Calculated properties

At the r2SCAN+rVV10 level, MnTl2SiPo4 (space group I-42m, #121) shows an energy above hull (E_hull) of 33 meV/atom, an E_coh of 3.02 eV atom⁻¹, a D_calc of 8.46 g/cm^3 and an E_form (SOC) of -0.073 eV atom⁻¹.

At the r2SCAN+rVV10 level, C28H34 (space group P-1, #2) shows an energy above hull (E_hull) of 93 meV/atom, an E_coh of 4.85 eV atom⁻¹ and a D_calc of 1.18 g/cm^3.

According to r2SCAN+U, YMn2PaO8 (space group C2, #5) has an energy above hull (E_hull) of 92 meV/atom, a D_calc of 6.80 g/cm^3 and an E_form (SOC) of -2.893 eV atom⁻¹.

At the r²SCAN level, Y3CrS6 (space group Pnnm, #58) shows an energy above hull (E_hull) of 6 meV/atom, an E_coh of 5.42 eV atom⁻¹ and a D_calc of 4.23 g/cm^3.

According to r2SCAN+U, Ba2Fe2Ti4O13 (space group C2/m, #12) has an energy above hull (E_hull) of 7 meV/atom and a D_calc of 4.85 g/cm^3.

At the r²SCAN level, Ba7Rh3 (space group P63mc, #186) shows an energy above hull (E_hull) of 50 meV/atom, an E_coh of 3.23 eV atom⁻¹ and a D_calc of 5.56 g/cm^3.

According to r²SCAN, EuF3 (space group P-3m1, #164) has an energy above hull (E_hull) of 45 meV/atom, an E_coh of 5.15 eV atom⁻¹ and a D_calc of 5.58 g/cm^3. Experimentally, EuF3 (Pnma) has a density of 6.7 g/cm³ (298 K).

According to r²SCAN, skutterudite Rh2Ge3Se3 has an energy above hull (E_hull) of 0.0 meV/atom, an E_coh of 4.31 eV atom⁻¹ and a D_calc of 6.92 g/cm^3. As measured, RhGe1.5Se1.5 (alloy, skutterudite-type) has a density of 7.03 g/cm³ (298 K, X-ray diffraction).

According to r²SCAN, Ag3Sc3HfSe8 (space group R-3m) has an energy above hull (E_hull) of 33 meV/atom, an E_coh of 4.45 eV atom⁻¹, a D_calc of 6.03 g/cm^3 and an E_form (SOC) of -1.299 eV atom⁻¹.

At the r²SCAN level, Cs2S5O16 (space group P21, #4) shows an energy above hull (E_hull) of 0.0 meV/atom, an E_coh of 4.16 eV atom⁻¹ and a D_calc of 2.96 g/cm^3.

At the r2SCAN+U level, CuCrF5 (space group C2/m, #12) shows an energy above hull (E_hull) of 37 meV/atom and a D_calc of 3.88 g/cm^3.

At the r2SCAN+rVV10 level, C4H8Br4O2Sn (space group Pbcn, #60) shows an energy above hull (E_hull) of 145 meV/atom, an E_coh of 3.87 eV atom⁻¹, a D_calc of 3.24 g/cm^3 and an E_form (SOC) of -0.467 eV atom⁻¹.

At the r²SCAN level, Na3GaS3 (space group P21/c) shows an energy above hull (E_hull) of 0.0 meV/atom, an E_coh of 3.36 eV atom⁻¹ and a D_calc of 2.51 g/cm^3.

According to r2SCAN+rVV10, Ba2MgPt (space group R3m, #160) has an energy above hull (E_hull) of 72 meV/atom, an E_coh of 3.59 eV atom⁻¹, a D_calc of 5.25 g/cm^3 and an E_form (SOC) of -0.466 eV atom⁻¹.

According to r2SCAN+rVV10, MoSeS3Cl (space group P-1, #2) has an energy above hull (E_hull) of 53 meV/atom, an E_coh of 3.78 eV atom⁻¹ and a D_calc of 3.80 g/cm^3.

According to r2SCAN+rVV10, Bi2Se4Cl7 (space group P-1, #2) has an energy above hull (E_hull) of 4 meV/atom, an E_coh of 2.74 eV atom⁻¹, a D_calc of 4.44 g/cm^3 and an E_form (SOC) of -0.745 eV atom⁻¹.

According to r²SCAN, PuO2(SO4) (space group P21/c, #14) has an energy above hull (E_hull) of 0.0 meV/atom, an E_coh of 5.01 eV atom⁻¹, a D_calc of 4.73 g/cm^3 and an E_form (SOC) of -2.135 eV atom⁻¹.

At the r2SCAN+U+rVV10 level, ordered MnI1.5Br0.5 (space group P3m1, #156) shows an energy above hull (E_hull) of 12 meV/atom, a D_calc of 4.91 g/cm^3 and an E_form (SOC) of -0.924 eV atom⁻¹.

At the r2SCAN+rVV10 level, Rb3LaU2Te6 (space group C2/m, #12) shows an energy above hull (E_hull) of 0.0 meV/atom, an E_coh of 4.23 eV atom⁻¹, a D_calc of 5.74 g/cm^3 and an E_form (SOC) of -1.387 eV atom⁻¹.

According to r2SCAN+U+rVV10, Li2NiCl5 (space group Cmcm) has an energy above hull (E_hull) of 124 meV/atom and a D_calc of 2.54 g/cm^3.

At the r²SCAN level, Rb2KPdF6 (space group I4/m, #87) shows an energy above hull (E_hull) of 0.0 meV/atom, an E_coh of 3.64 eV atom⁻¹ and a D_calc of 3.99 g/cm^3. In experiments on Rb2KPdF6 (tetragonal, I4/mmm), the density is 4.05 g/cm³ (298 K).

According to r²SCAN, Rb3KTl2H6 (space group P-3m1) has an energy above hull (E_hull) of 0.0 meV/atom, an E_coh of 1.96 eV atom⁻¹, a D_calc of 4.26 g/cm^3 and an E_form (SOC) of -0.184 eV atom⁻¹.

At the r2SCAN+rVV10 level, (NF4)(BF4) (space group Pbcm) shows an energy above hull (E_hull) of 0.0 meV/atom, an E_coh of 3.42 eV atom⁻¹ and a D_calc of 2.53 g/cm^3.

According to r2SCAN+rVV10, Sm(NH2SO3)3·2H2O (space group P-1, #2) (remark: 4f levels left out) has an energy above hull (E_hull) of 70 meV/atom and a D_calc of 2.86 g/cm^3.

According to r²SCAN, CsAlCr2O8 (space group C2/m) has an energy above hull (E_hull) of 0.0 meV/atom, an E_coh of 5.07 eV atom⁻¹ and a D_calc of 3.31 g/cm^3.

At the r2SCAN+U level, Na-ordered P2-NaCo2O4 shows an energy above hull (E_hull) of 0.0 meV/atom and a D_calc of 4.52 g/cm^3.

According to r2SCAN+rVV10, CsHoSnCl6 (space group P312, #149) (remark: 4f levels left out) has an energy above hull (E_hull) of 62 meV/atom, a D_calc of 3.22 g/cm^3 and an E_form (SOC) of -2.117 eV atom⁻¹.

According to r²SCAN, KLa2OsO6 (space group P21/c) has an energy above hull (E_hull) of 39 meV/atom, an E_coh of 5.96 eV atom⁻¹, a D_calc of 6.68 g/cm^3 and an E_form (SOC) of -2.570 eV atom⁻¹.

At the r2SCAN+rVV10 level, Sc2PuI6 (space group C2/m) shows an energy above hull (E_hull) of 9 meV/atom, an E_coh of 3.65 eV atom⁻¹, a D_calc of 5.79 g/cm^3 and an E_form (SOC) of -1.297 eV atom⁻¹.

At the r²SCAN level, Rb2K5Au3O2 (space group I4/mmm) shows an energy above hull (E_hull) of 15 meV/atom, an E_coh of 2.54 eV atom⁻¹, a D_calc of 4.35 g/cm^3 and an E_form (SOC) of -0.700 eV atom⁻¹.

At the r²SCAN level, Ac2(CN2)NI (space group Cmmm) shows an energy above hull (E_hull) of 0.0 meV/atom, an E_coh of 5.67 eV atom⁻¹, a D_calc of 6.94 g/cm^3 and an E_form (SOC) of -1.333 eV atom⁻¹.

According to r²SCAN, Ca2LaAgF8 (space group I4/mmm) has an energy above hull (E_hull) of 38 meV/atom, an E_coh of 5.28 eV atom⁻¹ and a D_calc of 4.53 g/cm^3.